{"compound": "MgTi2Mo", "space_group": "P4/mmm", "method": "optB88-vdW", "unit cell volume (Z = 1) [Å³]": 70.29}
{"compound": "CaMgTaN3", "space_group": "C2", "method": "r2SCAN meta-GGA", "unit-cell volume [Å³]": 336.3, "number of atoms in the cell": 24}
{"compound": "AgTa2S4", "space_group": "P3m1", "method": "r2SCAN+rVV10", "unit-cell volume (Z = 1) [Å³]": 130.4}
{"compound": "Ta2NbVC3", "space_group": "Cm", "method": "r2SCAN meta-GGA", "volume of the conventional unit cell (14 atoms) [Å³]": 167.2}
{"compound": "TiAl2", "space_group": "Pmmn", "method": "PET-OMAD-S (machine-learned potential)", "conventional cell volume (Z = 2) [Å³]": 97.29, "volume per atom [Å³]": 16.21}
{"compound": "Cs2TeCl4Br2", "space_group": "I4/mmm", "method": "DFT (PBEsol)", "volume of the conventional unit cell (18 atoms) [Å³]": 595.1}
{"compound": "W3MoSe2S6", "space_group": "P3m1", "method": "r2SCAN+rVV10", "conventional cell volume [Å³]": 224.5, "number of atoms in the cell": 12}
{"compound": "In2Al2AsSb3", "space_group": "R3m", "method": "DFT (PBEsol)", "unit-cell volume (hexagonal axes, 24 atoms) [Å³]": 723.4, "volume per atom [Å³]": 30.14}
{"compound": "molybdenum diselenide", "space_group": "C2/m", "method": "r2SCAN+rVV10", "cell volume V (Z = 4) [Å³]": 253.3, "volume per atom [Å³]": 21.11}
{"compound": "Bi2TeO6", "space_group": "Cmce", "method": "TPSS", "unit-cell volume [Å³]": 488.8, "number of formula units Z": 4}
{"compound": "KNaTa2O6", "space_group": "Amm2", "method": "DFT (PBEsol)", "cell volume [Å³]": 250.2, "number of formula units Z": 2}
{"compound": "Nb4CoCu", "space_group": "P4/mcc", "method": "r2SCAN meta-GGA", "unit cell volume (Z = 2) [Å³]": 189.2}